crystal; space group; functional; remark; result
orthorhombic Ir1 Ta1; Pnma; PET-OMat-S (machine-learned potential); -; "unit-cell volume 131.4 Å³; number of formula units Z 4"
cubic Co1 F6 Rb2; Fm-3m; DFT (PBEsol); doubtful; "unit-cell volume 597.0 Å³; number of atoms in the cell 36"
trigonal Cd2 Hg1 Se3; P3m1; Stillinger-Weber (force field); -; "cell volume V (Z = 1) 167.0 Å³; volume per atom 27.84 Å³"
IrAgRuAl9; P4mm; DFT-LDA; -; cell volume V (12 atoms) 174.2 Å³
trigonal Hf4 S4 Se3 Te1; P3m1; r2SCAN+D3(BJ); -; "unit cell volume 290.8 Å³; number of formula units Z 1"
orthorhombic F2 Ru3 Se5; Pca2_1; r2SCAN+rVV10; -; unit cell volume (80 atoms) 1338 Å³
tetragonal Hf2 Nb1 O8 Zr1; P-4m2; DFT (PBEsol); -; cell volume V (12 atoms) 128.9 Å³
rhombohedral Co2 Fe1 O6 Sb1; R3; r2SCAN+U; -; unit cell volume (hexagonal axes, Z = 3) 320.7 Å³
orthorhombic Ge2 O8 Si1 Zr1; Cmmm; PET-MAD-S 1.6+D3(BJ) (machine-learned potential); -; volume of the conventional unit cell (24 atoms) 232.5 Å³
monoclinic Co2 Fe9 Mn3 Ni1; Cm; r2SCAN meta-GGA; doubtful; cell volume (30 atoms) 368.1 Å³
orthorhombic Ni2 Pr2 Sn1; Immm; r2SCAN meta-GGA; -; "unit cell volume 217.8 Å³; number of atoms in the cell 10; volume per atom 21.78 Å³"
4H-ZnSe; -; CHGNet 0.3.0 (machine-learned potential); -; "unit cell volume 189.5 Å³; number of atoms in the cell 8; volume per atom 23.69 Å³"